First-principles data

ErInSnCl6 in P312 by r2SCAN+rVV10 => m$_e$* (∥ ab) 1.5 m₀, effective mass of electrons along the crystallographic c axis 1.5 m₀
As3 Ge3 Rb1 in No. 62, point defect Vac$_{As}$, crystallographic site 4c, frac. coords. [0.12, 0.25, 0.42] by r2SCAN+rVV10 with HSE06 band edges (remark: further charges may be stable) => FWHM at 300 K of the luminescence from electron capture by a centre of charge +1 0.28 eV
Ag8 As8 Be1 O32 Sr7 in No. 1 by hybrid DFT (HSE06) => heat of formation -1.7 eV/atom
HgSb2 in P-3m1, (0001) surface by r2SCAN+rVV10 => work function φ 4.2 eV
Ca1 Mg2 Zn3 in No. 194 by DFT (r2SCAN) => absolute value of the nuclear quadrupole coupling constant of magnesium 3.29 MHz, Mg NQR frequency ν$_{NQR}$ (highest line) 0.987 MHz
Sb2O(SO4)(TeO3) in P-1, holes by r2SCAN + SOC => absolute Seebeck coefficient S(T = 300 K) at doping level N = 1e+18 cm⁻³ 578 uV/K, absolute Seebeck coefficient S(T = 300 K) at doping level N = 1e+19 cm⁻³ 381 uV/K, absolute Seebeck coefficient S(T = 300 K) at doping level N = 1e+20 cm⁻³ 194 uV/K, absolute Seebeck coefficient S(T = 300 K) at doping level N = 1e+21 cm⁻³ 68 uV/K
Ba2 S1 Se3 Si1 in No. 11 by r2SCAN+rVV10 => bulk modulus B$_0$ 30 GPa
Ni1 P1 S3 in No. 12, absolute temperature 300 K by r2SCAN+rVV10 => 50% thermal conductivity accumulation frequency 59 cm⁻¹, 90% thermal conductivity accumulation frequency 122 cm⁻¹
Cs2Zn3PuF12 in R-3m by DFT (r2SCAN) => absolute value of the spin moment μ$_S$ at the Pu site (SOC included) 3.34 μ_B, total spin moment M$_{spin}$ with spin–orbit coupling (SOC) 3.81 μB per formula unit
B2 Ca1 O6 Pd1 in No. 148, absolute temperature 600 K by DFT (r2SCAN) => lattice thermal conductivity κ$_L$ 6.8 W/(m·K), k$_L$ (no isotope scattering) 6.9 W/(m·K), lattice thermal conductivity at a grain size of 100 nm 5.1 W/(m·K), lattice heat diffusivity 2.1 mm²/s, C$_V$ per unit volume 3.32 MJ/(m³ K), anharmonic phonon linewidth as a percentage of phonon frequency (weighted by heat capacity) 2.2
U2Co3Ge in P63/mmc by DFT (r2SCAN) (remark: without LO-TO splitting) => highest optical phonon frequency at Γ 322 cm⁻¹
Fe4 Nb1 Ti1 in No. 164 by DFT (r2SCAN) => mass density 7.45 g/cm3, energy relative to the most stable decomposition products 9 meV/atom, E$_{coh}$ 5.08 eV/atom, total density of states (TDOS) at E$_F$ 0.76 per eV per atom